Calculated properties

Compound	Symmetry	Case	Functional	Result
TlOsBr₆	R-3m, No. 166	-0.75% uniaxial strain along [11-20]	r2SCAN	hole conductivity effective mass (directional harmonic mean) 1.392 m0; largest atomic spin magnetic moment 1.988 Bohr magnetons
Hg₃SnS₄	I-42m, No. 121	-	PBEsol	hole conductivity effective mass (directional harmonic mean) 0.874 m0